Computed values

With r2SCAN meta-GGA, we obtain for CsAgO (space group No. 139) a unit cell volume (24 atoms) of 653.7 Å³. With PBE0, we obtain for YSc2AlN4 (space group Pmmm) a unit cell volume of 91.32 Å³, a number of formula units Z of 1 and a volume per atom of 11.42 Å³. With rev-vdW-DF2, we obtain for Ti2NbSi2 (space group No. 127) a unit cell volume (Z = 2) of 153.2 Å³. Calculations on strontium diazenide (SrN2) (space group No. 139) with DFT (PBEsol) yield a unit cell volume of 88.85 Å³ and a number of formula units Z of 2. Calculations on AlB2-type chromium diboride with DFT (PBEsol) yield a unit cell volume (3 atoms) of 22.12 Å³. With SevenNet-l3i5 (machine-learned potential), we obtain for Mn2Ni4AuSi (space group No. 166) a unit cell volume (hexagonal axes) of 298.8 Å³ and a number of atoms in the cell of 24. Calculations on ZnAl2Te4 (space group Ama2) with HSE06 hybrid DFT yield a unit cell volume (28 atoms) of 871.9 Å³. Calculations on YU2O6 (space group No. 71) with r2SCAN meta-GGA yield a unit cell volume of 233.1 Å³, a number of formula units Z of 2 and a volume per atom of 12.95 Å³. With r²SCAN+rVV10, we obtain for AgHg2InS4 (space group Cm) a unit cell volume of 398.6 Å³, a number of atoms in the cell of 16 and a volume per atom of 24.91 Å³. With r²SCAN+rVV10, we obtain for C15H15N3S (space group No. 2) a unit cell volume (68 atoms) of 640.6 Å³ and a volume per atom of 9.420 Å³. With SCAN+rVV10, we obtain for SrPdAu4 (space group No. 187) a unit cell volume of 119.9 Å³, a number of formula units Z of 1 and a volume per atom of 19.98 Å³. Calculations on CaB2ZrO6 (space group No. 167) with MACE-MPA-0 (machine-learned potential) yield a unit cell volume (hexagonal axes) of 712.4 Å³, a number of formula units Z of 6 and a volume per atom of 11.87 Å³. Calculations on V5Ge3 (space group No. 193) with r2SCAN meta-GGA yield a unit cell volume (16 atoms) of 229.3 Å³. Calculations on GdCo3B2 (space group P6/mmm) with r2SCAN meta-GGA yield a unit cell volume of 64.98 Å³, a number of atoms in the cell of 6 and a volume per atom of 10.83 Å³. Calculations on B2 rhodium aluminide with SOGGA yield a unit cell volume of 26.09 Å³ and a number of atoms in the cell of 2. With r²SCAN+U, we obtain for Cu3B7O13Br (space group No. 219) a unit cell volume of 1709 Å³ and a number of formula units Z of 8. With PBE+D3, we obtain for C15 PrPt2 a unit cell volume (Z = 8) of 465.6 Å³ and a volume per atom of 19.40 Å³. With PBE+D3(BJ), we obtain for WMoS2Se2 (space group No. 8) a unit cell volume (12 atoms) of 223.2 Å³. With DFT (PBEsol), we obtain for V2Ta3W2C7 (space group No. 160) a unit cell volume (hexagonal axes) of 427.2 Å³ and a number of atoms in the cell of 42. With PET-OMat-S (machine-learned potential), we obtain for CsK2Au3 (space group P4/mmm) a unit cell volume (Z = 1) of 211.3 Å³. With r2SCAN meta-GGA, we obtain for Cu3Au-type PdCu3 a unit cell volume (Z = 1) of 49.53 Å³. Calculations on Zr4Ta2C5 (space group C2/m) with HSE03+SOC yield a unit cell volume (22 atoms) of 292.7 Å³. With DFT (PBEsol), we obtain for Ti3Te4 (space group No. 12) a unit cell volume (Z = 2) of 321.6 Å³. With SevenNet-l3i5 (machine-learned potential), we obtain for Li3Lu3Zn2Ag (space group No. 189) a unit cell volume (9 atoms) of 182.8 Å³.